DFT results

crystal & symmetry & theory & net magnetic moment per formula unit [μB] \\
\hline
cesium silver telluride CsAgTe & P6₃/mmc & r2SCAN+rVV10 & 0.00 \\